Simulation summary

According to PBEsol, InGa2YN4 (space group P-42m) has a unit cell volume (8 atoms) of 110.7 Å³ and a volume per atom of 13.84 Å³. At the PBEsol level, HTaO3 (space group R-3c) shows a unit cell volume (hexagonal axes, 30 atoms) of 266.5 Å³. At the r2SCAN level, CaZnF4 (space group Cmc21) shows a unit cell volume (Z = 4) of 307.0 Å³ and a volume per atom of 12.79 Å³. According to r2SCAN, ordered Ta0.2Nb0.8N (space group Amm2) has a unit cell volume of 216.9 Å³ and a number of atoms in the cell of 20. At the mBEEF level, PdNi3Si2 (space group P4mm) shows a unit cell volume (Z = 1) of 70.42 Å³ and a volume per atom of 11.74 Å³. At the r2SCAN level, ordered GeS0.6Se0.4 (space group R-3m) shows a unit cell volume (hexagonal axes) of 619.0 Å³ and a number of atoms in the cell of 30. At the PET-OMAD-S (machine-learned potential) level, AuCuSn2 (space group P-3m1) shows a unit cell volume (Z = 1) of 81.10 Å³ and a volume per atom of 20.28 Å³. At the MACE-MPA-0 (machine-learned potential) level, TiSi (space group Cmmm) shows a unit cell volume of 57.73 Å³ and a number of formula units Z of 2. According to LDA, Pb2Bi2STe4 (space group R3m) has a unit cell volume (hexagonal axes) of 856.8 Å³ and a number of atoms in the cell of 27. According to PBEsol, zinc blende CdS has a unit cell volume (Z = 4) of 198.6 Å³. According to SevenNet-0+D3(BJ) (machine-learned potential), rhombohedral MoS2 has a unit cell volume (hexagonal axes, 9 atoms) of 154.2 Å³. According to PET-OMAD-S (machine-learned potential), Pd4Ag (space group Immm) has a unit cell volume (Z = 2) of 149.2 Å³ and a volume per atom of 14.92 Å³. At the AM05 level, CdMgAsI (space group R3m) shows a unit cell volume (hexagonal axes) of 408.6 Å³ and a number of atoms in the cell of 12. According to r2SCAN+rVV10, B2SO6 (space group Cc) has a unit cell volume (Z = 4) of 411.5 Å³. At the PET-MAD-S 1.6 (machine-learned potential) level, RbLiTeBr6 (space group P312) shows a unit cell volume of 332.4 Å³ and a number of atoms in the cell of 9. According to r2SCAN, BaCuScTe3 (space group Cmcm) has a unit cell volume (24 atoms) of 710.2 Å³.